r2SCAN run on TaCrP [Pnma] finished: rms displacement u_rms of P along [100] at T = 298 K = 0.057 angstrom, b-axis RMS displacement of P at 298 K = 0.054 angstrom, √⟨u_c²⟩ of P at 298 K = 0.060 angstrom
r2SCAN run on KAu [Pm-3m] finished: density ρ = 6.48 g/cm³, atomization energy per atom = 2.44 eV per atom, electronic density of states at the Fermi level N(E_F) = 0.02 per eV per atom
r2SCAN run on Zr2BiP [P63/mmc] finished: E_f = -1.12 eV per atom
LDA run on NiSi2P3 [No. 44] finished: N(E) within ~0.2 eV of E_F = 0.236 states/eV per atom